DFT results

r2SCAN+rVV10 gives Sc3TiMnP5 (Pm) a unit cell volume (Z = 4) of 696.8 Å³.

HSE gives tetragonal BaMgBiH (P4/nmm, #129) a unit-cell volume of 212.6 Å³, a number of formula units Z of 2 and a volume per atom of 26.58 Å³.